Calculated properties

formula, symmetry, case, functional, remark, result
Mg2SeS, R-3m, N on S's site, r²SCAN with HSE06 band edges, further charges may be stable, (-1/0) thermodynamic transition level above the valence band edge 0.18 eV; (-1/0) thermodynamic transition level below the conduction band edge 2.71 eV
BaTi₂O₅, #62, "point defect V_Ti, on the 4c site with fractional coordinates (0.15, 0.25, 0.59)", r²SCAN with HSE06 band edges, -, (-4/-3) thermodynamic transition level above the valence band edge 2.64 eV; (-4/-3) thermodynamic transition level below the conduction band edge 1.90 eV